r2SCAN+D3(BJ) gives HfZr2S2Te4 (Cm) (-1.2% biaxial strain in the (001) plane) a longest Zr–neighbour distance in the first coordination sphere of 2.905 Å and an εzz (z normal to the (001) plane) of 0.689 %.
r²SCAN predicts that Ni3Ir2Zn (P-1) has an absolute local spin moment on Ir including SOC of 0.37 Bohr magnetons and a net spin moment with SOC of 2.38 μB per formula unit.